Calculated properties

| crystal | symmetry | theory | remark | total magnetic moment [μB per formula unit] |
|---|---|---|---|---|
| orthorhombic PdNi3 | Cmmm | LDA | another spin order may be lower | 2.19 |
| NaCl-type tin(II) sulfide | - | HSEsol | - | 0.00 |
| CoNi8 | P-3m1 | r2SCAN | - | 7.66 |
| hexagonal GdAg2Zn3 | P6/mmm | r2SCAN | - | 0.00 |
| trigonal Co2Cu | P-3m1 | PBE | other calculations of this phase find no net moment | 3.24 |
| cubic TcRuSi2 | Fm-3m | PBE | - | 0.00 |
| orthorhombic V2O4(SeO3) | P212121 | r2SCAN | - | 0.00 |
| rhombohedral Rb4Pt3S5 | R-3 | r2SCAN | - | 0.00 |
| monoclinic PbCuF4 | C2/m | HSE06 | another spin order may be lower | 1.00 |
| rhombohedral KNi12B6 | R-3m | r2SCAN | - | 0.00 |
| hexagonal ScRuGe | P-62m | r2SCAN | - | 0.00 |
| tetragonal FeB (iron monoboride) | I41/amd | PBE | - | 1.36 |
| HfTi2B6 | P6/mmm | r2SCAN | - | 0.00 |
| hexagonal UMo13P9 | P-6m2 | r2SCAN | - | 1.93 |
| hexagonal NbCrPt5 | P6/mmm | r2SCAN | - | 0.00 |
| tetragonal ZrSiS (zirconium silicon sulfide) | P4/nmm | r²SCAN+rVV10 | - | 0.00 |
| tetragonal Cs2AmCl4 | I4/mmm | r²SCAN+rVV10 | - | 7.0 |
| orthorhombic BaTi3Bi4 | Fmmm | r2SCAN | - | 0.00 |
| Zr5Se4 | I4/m | r2SCAN | - | 0.00 |
| monoclinic Na2BiSbSe4 | P2/m | r²SCAN+rVV10 | - | 0.00 |
| orthorhombic Bi2Al2V2O9 | Pbam | r2SCAN | the magnetic order is undecided | 4.00 |
| tetragonal ZnBeO2 | P41212 | PBE | - | 0.00 |
| KTaF6 | R-3 | r²SCAN0 | - | 0.00 |
| tetragonal Cs2MnF5 | P4/mmm | r²SCAN+U | - | 0.00 |